{"compound": "Sc8C5", "space_group": "C2/m", "method": "r2SCAN meta-GGA", "nearest-neighbour Sc–C distance [Å]": 2.18}
{"compound": "TaTiSi", "space_group": "P4/nmm", "method": "HISS", "computed bandgap [eV]": 0.00}
{"compound": "tetradymite-type Bi2Te2Se", "system": "Se-on-Bi antisite", "method": "r2SCAN+rVV10 with HSE06 band edges", "E(+/0) - E_VBM [eV]": 0.29, "E_CBM - E(+/0) [eV]": 0.42, "E(0/-) - E_VBM [eV]": 0.48, "E_CBM - E(0/-) [eV]": 0.22}
{"compound": "LaMg4Zn8", "space_group": "I4/mmm", "method": "r2SCAN meta-GGA", "imaginary part of the interband dielectric function at 3 eV": 11, "imaginary part of the interband dielectric function at 5 eV": 4.1}
{"compound": "L21 Au2TiIn", "method": "DFT (PBEsol)", "density [g/cm^3]": 13.09, "energy relative to competing phases [meV/atom]": 61, "DOS(EF) [per eV per atom]": 0.51}
{"compound": "CoAlO3", "space_group": "Pna21", "method": "r2SCAN meta-GGA", "r2SCAN-calculated ε_inf": 6.97}
{"compound": "CuWO3F2", "space_group": "P21/m", "method": "r2SCAN meta-GGA", "highest phonon frequency ω_max [cm-1]": 1054, "frequency of the uppermost LO branch as q → 0 [cm-1]": 1054, "average phonon frequency ⟨ω⟩ [cm-1]": 354, "first-moment Debye temperature [K]": 679, "widest phononic band gap [cm-1]": 101, "phonon zero-point energy EZP [meV/atom]": 65.8}
{"compound": "Na3RhAu2Sn3", "space_group": "P-62m", "method": "r2SCAN meta-GGA", "density [g/cm^3]": 8.00, "energy relative to competing phases [meV/atom]": 19, "E_coh per atom [eV/atom]": 3.18, "DOS(EF) [per eV per atom]": 0.37}